First-principles data

At the r2SCAN level, orthorhombic Ca₅F₂₂Zr₃ in #18 shows a ΔE_hull of 0.0 meV atom⁻¹, an atomisation energy per atom of 5.74 eV per atom and a D_calc of 4.06 g cm⁻³. At the r2SCAN level, monoclinic Ag₂F₆Li₂Mg in #12 shows a ΔE_hull of 41 meV atom⁻¹, an atomisation energy per atom of 4.03 eV per atom and a D_calc of 4.71 g cm⁻³. At the r2SCAN level, monoclinic Na₃O₆TlY₂ in #12 shows a ΔE_hull of 26 meV atom⁻¹, an atomisation energy per atom of 4.96 eV per atom, a D_calc of 5.54 g cm⁻³ and a formation energy per atom including spin-orbit coupling of -2.406 eV per atom. At the r2SCAN level, triclinic Cr₂Cs₂O₇ in #2 shows a ΔE_hull of 0.0 meV atom⁻¹, an atomisation energy per atom of 4.61 eV per atom and a D_calc of 3.60 g cm⁻³. According to r2SCAN, LiPb2B5O10 in P21/m has a ΔE_hull of 0.0 meV atom⁻¹, an atomisation energy per atom of 6.03 eV per atom, a D_calc of 5.17 g cm⁻³ and a formation energy per atom including spin-orbit coupling of -2.296 eV per atom. According to r2SCAN+rVV10, monoclinic Br₆GaK₂Na₃ in #12 has a ΔE_hull of 55 meV atom⁻¹, an atomisation energy per atom of 3.05 eV per atom and a D_calc of 3.28 g cm⁻³. At the r2SCAN+rVV10 level, CaPb5Br12 in C2/m shows a ΔE_hull of 33 meV atom⁻¹, an atomisation energy per atom of 3.20 eV per atom, a D_calc of 5.42 g cm⁻³ and a formation energy per atom including spin-orbit coupling of -1.150 eV per atom. At the r2SCAN+rVV10 level, monoclinic Ag₂MnP₂S₆ in #15 shows a ΔE_hull of 0.0 meV atom⁻¹, an atomisation energy per atom of 3.67 eV per atom and a D_calc of 3.85 g cm⁻³.